Calculated properties

Within DFT (r2SCAN), Li4TeO5 (P-1) is found to have a cell volume V (Z = 2) of 181.6 Å³.
Within DFT (r2SCAN), SrPd5 (P6/mmm) is found to have a conventional cell volume of 111.3 Å³ and a number of formula units Z of 1.
In4GaP5 (Imm2) was studied in PET-OMAD-S (machine-learned potential), where its conventional cell volume equals 485.5 Å³ and its number of formula units Z equals 2.
Within DFT-PBEsol, CdZnSn2O6 (R3) is found to have a volume of the unit cell (hexagonal axes) of 366.1 Å³ and a number of atoms in the cell of 30.
InAsF6 (R-3) was studied in DFT (r2SCAN), where its unit cell volume (hexagonal axes, Z = 3) equals 363.1 Å³.
Within PET-OMAD-S+D3(BJ) (machine-learned potential), Cu2ZrSe3 (C2/m) is found to have a unit cell volume of 459.0 Å³, a number of formula units Z of 4 and a volume per atom of 19.13 Å³.
Within DFT-PBE, Ag5Hg (P3m1) is found to have a unit-cell volume (12 atoms) of 225.3 Å³.
PtAg4 (R-3m) was studied in PET-OMat-S (machine-learned potential), where its unit-cell volume (hexagonal axes, 15 atoms) equals 256.8 Å³ and its volume per atom equals 17.12 Å³.